r²SCAN+rVV10 run on Bi4Se3S3 [Pmc21] finished: √⟨u_a²⟩ of S at 298 K = 0.111 Å, rms vibrational amplitude of S in the b direction at 298 K = 0.107 Å, 298 K rms displacement ⟨u_c²⟩^(1/2) of sulfur atoms = 0.117 Å
DFT-PBEsol run on orthorhombic ZnNiLa2 [Amm2], at 3 GPa finished: frequency of the lowest Γ-point optical mode (negative values denote imaginary frequencies) = 56.53 cm⁻¹
r²SCAN+rVV10 run on rhombohedral Al2MgSe2S2 [R-3m] finished: 298 K rms displacement ⟨u_c²⟩^(1/2) of sulfur atoms = 0.100 Å, rms vibrational amplitude of sulfur in a direction perpendicular to c at 298 K = 0.103 Å
PBEsol+D3(BJ) run on triclinic C6H2B2Cl2Se4 [P-1] (remark: doubtful) finished: m_e* = 1.53 m_0
DFT-r2SCAN run on full-Heusler BiAuSr2 (331) surface finished: surface energy = 0.54 J m-2
DFT-r2SCAN run on trigonal Cu2MgCaGe2 [P-3m1] finished: interband part of Im ε(ω) at a photon energy of 0.5 eV = 36, interband part of Im ε(ω) at a photon energy of 0.75 eV = 25, interband part of Im ε(ω) at a photon energy of 1 eV = 18, interband part of Im ε(ω) at a photon energy of 1.25 eV = 15, interband part of Im ε(ω) at a photon energy of 1.5 eV = 14, interband part of Im ε(ω) at a photon energy of 2 eV = 6.2
r²SCAN+U run on Ba3Co3(TeO6)(PO4)2 [P321] finished: pressure coefficient of the band gap dE_g/dP = 17.7 meV/GPa, computed dE_g/d ln V = -1.45 eV, computed volume deformation potential of the minimum direct band gap = -1.58 eV, normalized volume derivative of the magnetic moment, (V/M)(dM/dV) = 0.01, bulk modulus (K) = 81.7 GPa
r²SCAN and r²SCAN+rVV10 run on monoclinic C5H6BiCl4N [Cc] finished: electronic contribution to the dielectric constant = 3.22, ε_0 − ε_∞ = 4.01, n = 1.79, birefringence = 0.107, optical reflectivity at photon energies below E_g = 0.081, electronic polarizability = 26.1 Å³ per formula unit
DFT-r2SCAN run on orthorhombic AlNiMg [Imma] finished: interband part of Im ε(ω) at a photon energy of 3 eV = 16, interband part of Im ε(ω) at a photon energy of 5 eV = 6.9
DFT-HSE06 run on BaZnS2 [Pnma] finished: computed band gap = 3.23 eV
DFT-HSE06 run on orthorhombic BeLu2S4 [Pnma] finished: computed band gap = 3.45 eV
DFT-r2SCAN run on CaCo2B2N [I4/mmm] finished: computed band gap = 0.00 eV
DFT-HSE06 run on monoclinic ZrCrCuS4 [P2/m] finished: computed band gap = 0.89 eV
DFT-r2SCAN run on cubic AlPdCu2 [F-43m] finished: lightness in the CIE L*a*b* color space = 84, CIELAB a* = 7, b* = 14, C* (CIELAB color) = 15
r²SCAN shifted to the HSE06 gap + SOC run on rhombohedral potassium hexafluoroiodate (KIF6) [R-3] finished: direct-transition absorption onset at α = 1 × 10⁴ cm⁻¹ = 4.76 eV, computed offset of the absorption onset above the band gap = 0.02 eV, direct-transition absorption onset at α = 10 × 10⁴ cm⁻¹ = 4.76 eV, α_direct at λ = 589 nm = 0.00 per μm, photovoltaic efficiency limit of a 0.5 μm film from direct optical transitions = 0.0 %
DFT-r2SCAN run on cubic NiLaSb (100) surface [F-43m], outermost layer a half layer of Ni, subsurface LaSb finished: filled surface-state position with respect to the VB maximum = 0.25 eV, onset of empty surface states below the bulk CB edge = 0.14 eV, azimuthally averaged tensile surface stress = -0.3 N/m
DFT-r2SCAN run on orthorhombic CuLaBaTe3 [Pnma] finished: formation energy = -1.54 eV atom⁻¹
DFT-r2SCAN run on Er3Ni19B10 [C2/m] finished: plasma energy = 2.06 eV, √⟨v_F²⟩ = 1.79 ×10⁵ m/s, figure of merit ρ_0λ = 22.4 ×10⁻¹⁶ Ω m², minimum plasma energy ħω_p = 1.90 eV, maximum plasma frequency = 2.17 eV, ρ_0λ along the best axis = 20.4 ×10⁻¹⁶ Ω m²
r²SCAN+D3(BJ) run on rhombohedral Zr3S2Se4 [R3], at 1.5 GPa finished: frequency of the lowest Γ-point optical mode (negative values denote imaginary frequencies) = 68.69 cm⁻¹
r²SCAN+rVV10 with HSE06 band edges run on indium phosphide (InP), Cr_In finished: FWHM at 300 K of the luminescence from electron capture by a centre of charge +1 = 0.28 eV
r²SCAN with independent particles and HSE06's gap run on hexagonal UKS3 [P63/mmc] finished: variation of the optical absorption onset with polarisation = 0.07 eV, ε_∞ (IPA) = 6.05, theoretical maximum solar cell efficiency for a film 30 nm thick = 11.0 %, linear absorption coefficient at a wavelength of 589 nm = 4.30 per μm
DFT-r2SCAN run on triclinic PtCo3Fe2 [P-1] finished: ρλ product along the least favorable axis = 12.2 ×10⁻¹⁶ Ω m², transport spin polarisation = 69 %
DFT-r2SCAN run on orthorhombic InAu6Ag5 [Immm] finished: density of states at the Fermi level = 0.28 per eV per atom
DFT-r2SCAN run on tetragonal Al6CuPt [P4/mmm] finished: atomic volume = 14.9 Å^3/atom
DFT-PBEsol run on cubic SnIrMnTi [F-43m] finished: atomic volume = 14.6 Å^3/atom
DFT-r2SCAN run on tetragonal AlGa2AgY [I-4m2] finished: reflectance (λ = 450 nm) = 54 %, reflectance (λ = 550 nm) = 52 %, reflectance (λ = 633 nm) = 55 %, reflectance (λ = 650 nm) = 56 %
DFT-r2SCAN run on tetragonal Ag4OF2 [I4/mmm] finished: plasma energy = 0.92 eV, √⟨v_F²⟩ = 2.23 ×10⁵ m/s, figure of merit ρ_0λ = 154 ×10⁻¹⁶ Ω m², minimum plasma energy ħω_p = 0.82 eV, maximum plasma frequency = 0.97 eV, ρ_0λ along the best axis = 129 ×10⁻¹⁶ Ω m²
HSE06 + SOC run on rhombohedral RhGaZn3O6 [R3m], electrons finished: thermoelectric power (TEP) at 300 K with doping of 1e+18 per cubic centimetre = -358 μV K⁻¹, thermoelectric power (TEP) at 300 K with doping of 1e+19 per cubic centimetre = -172 μV K⁻¹, thermoelectric power (TEP) at 300 K with doping of 1e+20 per cubic centimetre = -50 μV K⁻¹
SevenNet-l3i5 (machine-learned potential) run on trigonal Zr2Ta4C3 [P31m] finished: frequency of the lowest Γ-point optical mode (negative values denote imaginary frequencies) = 121.8 cm⁻¹
r²SCAN+rVV10 run on trigonal Hg3PCl3 [P-3m1] finished: formation energy = -0.62 eV atom⁻¹
MS-PBEl run on rhombohedral ordered SnSi1.5Ge0.5C2 [R3m], at 6 GPa finished: atomic volume = 14.0 Å^3/atom
DFT-r2SCAN run on monoclinic Ti4Gd2O11 [C2/c], absolute temperature 300 K finished: 50% thermal conductivity accumulation frequency = 53 cm⁻¹, 90% thermal conductivity accumulation frequency = 221 cm⁻¹